Computed values

Compound  Symmetry  Case  Method  Remark  Result
RbBiMnTe₃  P2₁/m, #11  -  r2SCAN+rVV10 shifted to the HSE06 gap  -  calculated energy difference ΔE (absorption onset minus band gap) 0.35 eV; direct optical absorption onset E_onset at 10 μm⁻¹ 2.52 eV; absorption coefficient at 589 nm from direct transitions 0.00 per μm; ideal solar cell efficiency η (thickness L = 0.5 μm, direct absorption) 15.5 %
α-osmium tetraphosphide  P2₁/c, #14  at 600 K  r2SCAN meta-GGA  -  phonon thermal conductivity (κph) 9.5 W m-1 K-1; monoisotopic lattice thermal conductivity 9.6 W m-1 K-1; lattice thermal conductivity at a grain size of 100 nm 5.5 W m-1 K-1; thermal diffusivity of the lattice 3.8 mm²/s; constant-volume heat capacity 2.52 MJ/(m³ K); heat-capacity-weighted anharmonic phonon linewidth as a percentage of frequency 1.2
Rb2TeCl4I2  I4/m  -  AM05  -  orientationally averaged effective hole mass (harmonic average) 1.462 m0
Ti₂Nb₃Mo₂  C2/m, #12  -  r2SCAN meta-GGA  -  Ti-site Vzz -0.63 ×10²¹ V/m²; Ti quadrupolar asymmetry parameter ηQ 0.37; magnitude of the Ti quadrupole coupling constant 3.77 MHz; highest pure quadrupole resonance frequency of titanium 0.797 MHz; Mo-site Vzz 4.28 ×10²¹ V/m²; Mo quadrupolar asymmetry parameter ηQ 0.32
LiCa₃Zn(PO₄)₃  Cc, #9  -  r2SCAN meta-GGA  -  volume per atom 12.0 A^3/atom
hexagonal NbN (101̄2) on top of Cu₂ZnSnSe₄ (001), coincidence cell 4  -  -  r2SCAN+rVV10 with HSE06 band edges  this method failed a lab check: a barrier's change between two metals on one substrate  electron barrier height 0.121 eV; hole barrier height 0.642 eV
Ba₃Bi₂TeO₉  P3̄c1, #165  valence-band holes  r2SCAN with spin–orbit coupling  -  S at carrier concentration 1e+18 cm⁻³ and T = 300 K 650 μV K⁻¹; S at carrier concentration 1e+19 cm⁻³ and T = 300 K 452 μV K⁻¹; S at carrier concentration 1e+20 cm⁻³ and T = 300 K 253 μV K⁻¹; S at carrier concentration 1e+21 cm⁻³ and T = 300 K 58 μV K⁻¹
SrAgAl  P6₃/mmc, #194  -  r2SCAN meta-GGA  -  net magnetization 0.00 Bohr magnetons per atom
Na₂HgOBr₂  Cmcm, #63  -  r2SCAN+rVV10  -  mean Bader effective charge QB of Na 0.88 e; mean Bader effective charge QB of Hg 0.89 e; mean Bader effective charge QB of O -1.03 e; mean Bader effective charge QB of Br -0.81 e
Zn₁₅SnTa₈N₂₄  P1, #1  -  r2SCANh  -  volume per atom 12.8 A^3/atom
Ca₃CrN₃  Cmcm, #63  -  r2SCAN meta-GGA  -  phonon free energy at 50 K 59 meV atom⁻¹; phonon free energy at 100 K 58 meV atom⁻¹; phonon free energy at 200 K 49 meV atom⁻¹; phonon free energy at 298 K 32 meV atom⁻¹; phonon free energy at 600 K -59 meV atom⁻¹; phonon free energy at 1000 K -236 meV atom⁻¹
AuBrCl  P2₁/m, #11  -  rVV10  -  lowest ω_opt(Γ) (< 0 if imaginary) 18.26 cm⁻¹